{"formula": "hexagonal holmium copper silicide HoCuSi", "sg": "P6_3/mmc, hexagonal", "xc": "r2SCAN", "optical absorption per unit volume of a small spherical particle in water between 400 and 700 nm [μm²/μm³]": 23, "optical absorption per unit volume of a small spherical particle in water between 700 and 1350 nm [μm²/μm³]": 4.3}
{"formula": "hexagonal intermetallic DyV6Sn6", "sg": "P6/mmm, hexagonal", "xc": "r2SCAN", "optical absorption per unit volume of a small spherical particle in water between 400 and 700 nm [μm²/μm³]": 14, "optical absorption per unit volume of a small spherical particle in water between 700 and 1350 nm [μm²/μm³]": 5.6}
{"formula": "cubic magnesium cobalt silicide Mg3Co4Si4", "sg": "I-43m, cubic", "xc": "r2SCAN", "optical absorption per unit volume of a small spherical particle in water between 400 and 700 nm [μm²/μm³]": 13, "optical absorption per unit volume of a small spherical particle in water between 700 and 1350 nm [μm²/μm³]": 8.3}
{"formula": "orthorhombic intermetallic Zr2NbRh5", "sg": "Pbam, orthorhombic", "xc": "r2SCAN", "optical absorption per unit volume of a small spherical particle in water between 400 and 700 nm [μm²/μm³]": 9.6, "optical absorption per unit volume of a small spherical particle in water between 700 and 1350 nm [μm²/μm³]": 4.1}
{"formula": "rhombohedral intermetallic Y3Pd7Ag2", "sg": "R-3m, rhombohedral", "xc": "r2SCAN", "optical absorption per unit volume of a small spherical particle in water between 400 and 700 nm [μm²/μm³]": 18, "optical absorption per unit volume of a small spherical particle in water between 700 and 1350 nm [μm²/μm³]": 4.6}
{"formula": "monoclinic intermetallic Y2HfAu6", "sg": "C2/m, monoclinic", "xc": "r2SCAN", "optical absorption per unit volume of a small spherical particle in water between 400 and 700 nm [μm²/μm³]": 18, "optical absorption per unit volume of a small spherical particle in water between 700 and 1350 nm [μm²/μm³]": 6.9}
{"formula": "orthorhombic Y6SbS4", "sg": "Cmcm, orthorhombic", "xc": "r2SCAN", "optical absorption per unit volume of a small spherical particle in water between 400 and 700 nm [μm²/μm³]": 33, "optical absorption per unit volume of a small spherical particle in water between 700 and 1350 nm [μm²/μm³]": 7.7}
{"formula": "tetragonal yttrium nickel gallium silicide Y2Ni4GaSi3", "sg": "P-4m2, tetragonal", "xc": "r2SCAN", "optical absorption per unit volume of a small spherical particle in water between 400 and 700 nm [μm²/μm³]": 23, "optical absorption per unit volume of a small spherical particle in water between 700 and 1350 nm [μm²/μm³]": 7.3}
{"formula": "monoclinic intermetallic Cu2Au4Zn5", "sg": "P2/m, monoclinic", "xc": "r2SCAN", "optical absorption per unit volume of a small spherical particle in water between 400 and 700 nm [μm²/μm³]": 17, "optical absorption per unit volume of a small spherical particle in water between 700 and 1350 nm [μm²/μm³]": 4.5}
{"formula": "orthorhombic intermetallic Cu2Au3Al", "sg": "Cmmm, orthorhombic", "xc": "r2SCAN", "optical absorption per unit volume of a small spherical particle in water between 400 and 700 nm [μm²/μm³]": 25, "optical absorption per unit volume of a small spherical particle in water between 700 and 1350 nm [μm²/μm³]": 1.2}
{"formula": "Gd3Cu4Sn4", "sg": "Immm", "xc": "r2SCAN", "optical absorption per unit volume of a small spherical particle in water between 400 and 700 nm [μm²/μm³]": 13, "optical absorption per unit volume of a small spherical particle in water between 700 and 1350 nm [μm²/μm³]": 4.8}
{"formula": "hexagonal Hf4PN3", "sg": "P6_3/mmc, hexagonal", "xc": "r2SCAN", "optical absorption per unit volume of a small spherical particle in water between 400 and 700 nm [μm²/μm³]": 25, "optical absorption per unit volume of a small spherical particle in water between 700 and 1350 nm [μm²/μm³]": 3.0}